Computed values

PET-OMat-S (machine-learned potential) gives PtHfMoS6 (P3m1) (remark: doubtful: it includes the strain energy of another functional's geometry) a ΔEf of -0.79 eV atom⁻¹.
r2SCAN+rVV10 gives C2/c Cu6Sn5(001) on I-42d ZnSiAs2(100) a minimum atom–atom distance between film and substrate of 2.34 Å and an interface dipole Δ of -0.28 eV.
DFT-r2SCAN gives Zn2HfSc3 (No. 123) an elastic modulus c11 of 135 GPa, an elastic modulus c12 of 42.7 GPa, an elastic modulus c13 of 67.1 GPa, an elastic modulus c33 of 109 GPa, an elastic modulus c44 of 79.1 GPa and an elastic modulus c66 of 51.9 GPa.
DFT-r2SCAN gives ordered ZnGa0.8Al0.2 (No. 59) an interband imaginary permittivity ε″ at 3 eV of 9.5 and an interband imaginary permittivity ε″ at 5 eV of 2.1.